Hg2TeSe (Fmmm)
functional: PBE
unit cell volume: 914.2 Å³
number of formula units Z: 8

BAl2N3 (Cc)
functional: PET-MAD-S 1.6 (machine-learned potential)
conventional cell volume: 209.4 Å³
number of atoms in the cell: 24

Ag2HgSnTe2S2 (C2)
functional: r2SCAN+rVV10
unit cell volume: 451.0 Å³
number of atoms in the cell: 16

V5Co2B12 (Immm)
functional: PBE
unit cell volume: 297.5 Å³
number of atoms in the cell: 38

Ta8Ga (I4/mmm)
functional: PET-OMat-S (machine-learned potential)
volume of the unit cell: 323.6 Å³
number of formula units Z: 2

Y3AuAl3Si2 (P-62m)
functional: SevenNet-l3i5 (machine-learned potential)
volume of the conventional unit cell (Z = 1): 179.1 Å³

Hf2N (P42/mnm)
functional: r2SCAN+rVV10
unit-cell volume (Z = 2): 91.44 Å³

Ca2Bi2(PO4)3Cl (P1)
functional: r2SCAN+rVV10
conventional cell volume (20 atoms): 287.8 Å³

Re2FeB2 (P4/mbm)
functional: SevenNet-0 (machine-learned potential)
remark: doubtful: it relaxed to a cell whose proportions differ from the given one's by over 8%
volume of the conventional unit cell: 100.1 Å³
number of atoms in the cell: 10
volume per atom: 10.01 Å³

wurtzite CdO (P63mc)
functional: SCAN+rVV10
volume of the unit cell (4 atoms): 65.00 Å³

La4Cs4Se3STe4 (R3m)
functional: HSE06
volume of the conventional unit cell (hexagonal axes): 1887 Å³
number of formula units Z: 3
volume per atom: 39.31 Å³

Ge4SSe2Te (P4mm)
functional: PET-OMat-S (machine-learned potential)
volume of the conventional unit cell: 192.3 Å³
number of formula units Z: 1